First-principles data

r²SCAN predicts that Zr4Co7Ge6 (Im-3m) has a volume magnetization μ_0M of 0.047 T and a spin polarization ratio at the Fermi level of 94 %.
PBEsol predicts that Cs2MgPbSe3S (Cm) (remark: doubtful) has an average ε_∞ of 5.789 and a zero-frequency electronic refractive index (directional average) of 2.406.